{"formula": "amorphous Nb86Ge8Ti6 oxide", "xc": "r2SCAN with HSE06's shift", "remark": "a learned potential made the glass", "calculated optical gap E_opt from Tauc extrapolation [eV]": 4.078}